Simulation summary

## HfW2O8 [P213], electrons
r²SCAN + SOC results
remark: The electrons are so heavy that they may hop rather than move in bands, which the calculation assumes
thermopower at 600 K for a doping level of 1e+18 cm⁻³: -762 μV K⁻¹
thermopower at 600 K for a doping level of 1e+19 cm⁻³: -563 μV K⁻¹
thermopower at 600 K for a doping level of 1e+20 cm⁻³: -364 μV K⁻¹
thermopower at 600 K for a doping level of 1e+21 cm⁻³: -159 μV K⁻¹

## GaAs0.0625Sb0.9375/In0.875Al0.125As on In0.9375Ga0.0625As(001)
HSE06 + SOC results
conduction band offset E_c(In0.875Al0.125As) − E_c(GaAs0.0625Sb0.9375): -0.677 eV
valence band offset E_v(GaAs0.0625Sb0.9375) − E_v(In0.875Al0.125As): 0.629 eV
calculated band gap E_g of GaAs0.0625Sb0.9375: 0.577 eV
calculated band gap E_g of In0.875Al0.125As: 0.530 eV